Computed values

At the r2SCAN+rVV10 level, InSiAs [Imm2, No. 44] shows a M_tot of 0.00 μB per formula unit.

According to DFT-r2SCAN, Tm₆Ni₃Zn₂ [I4/mmm, No. 139] (remark: 4f moments left out; the magnetic order is undecided) has a net magnetic moment of 0.4 μB/formula unit.

At the DFT-r2SCAN level, CaBeGe [P6̄m2, No. 187] shows a magnetic moment of 0.00 μB/formula unit.

According to DFT-r2SCAN, Ni₅GeSb [Cmcm, No. 63] (remark: the magnetic order is undecided) has a magnetic moment of 0.70 μB per formula unit.

According to DFT-r2SCAN, Cs2SnF6 [Fm-3m] has a total magnetization per formula unit of 0.00 μ_B.

At the DFT-r2SCAN level, BaSiH₂ [Pnma, No. 62] shows a total spin moment of 0.00 μB/formula unit.

According to r2SCAN+U, Sr₂CoFeO₆ [P4₂/mnm, No. 136] has a M_tot of 7.02 μB per formula unit.

According to DFT-PBEsol, YSc2Te [Cmcm] has a net moment of 0.00 μB/formula unit.

According to DFT-r2SCAN, RuB2 [R-3m] has a net moment of 0.00 μB/formula unit.

According to r2SCANh, LaCuS₂ [P2₁/c, No. 14] has a magnetic moment of 0.00 μB/formula unit.

According to DFT-HSE06, KCoCl3 [P63/mmc] (remark: other calculations of this phase find no net moment) has a net moment per formula unit of 3.0 μB.

At the DFT-r2SCAN level, Ta₅Mn [P4/mmm, No. 123] shows a total spin moment per formula unit of 0.00 μB.

At the DFT-PBEsol level, LaNi2CuZn2 [Cmmm] shows a magnetic moment per formula unit of 0.00 μB.

At the r2SCAN+U level, SrMo₂O₄ [P2/c, No. 13] shows a M_tot of 0.00 μB per formula unit.

According to WC, AgCrTe₂ [R3̄m, No. 166] (remark: other calculations of this phase find no net moment) has a magnetic moment of 3.01 μB per formula unit.

According to r2SCAN+rVV10, La₂CdS₄ [I4̄2d, No. 122] has a net moment of 0.00 μB/formula unit.

According to r2SCAN+rVV10, Ca2RuH6 [Fm-3m] has a total magnetization per formula unit of 0.00 μ_B.

At the r2SCAN+rVV10 level, KNaTiO₃ [Cmcm, No. 63] shows a total spin moment of 0.00 μB per formula unit.

According to DFT-r2SCAN, Ca₃Dy₂O₆ [C2/m, No. 12] (remark: 4f moments left out) has a net moment of 0.00 μB/formula unit.

At the DFT-r2SCAN level, ZnScZr2N2 [P63/mmc] shows a total spin moment of 0.00 μB/formula unit.

At the DFT-r2SCAN level, Ag7Au11In2 [P-3m1] shows a magnetic moment per formula unit of 0.00 μB.

According to r2SCAN+rVV10, BaGe₆ [R3̄m, No. 166] has a total magnetic moment per formula unit of 0.00 μB.

According to DFT-r2SCAN, AgCo₃IrAl₃ [P4mm, No. 99] (remark: another spin order may be lower) has a magnetic moment of 5.63 μB/formula unit.

At the DFT-r2SCAN level, Rb4CoO3 [P-1] (remark: another spin order may be lower) shows a total magnetization per formula unit of 3.00 μ_B.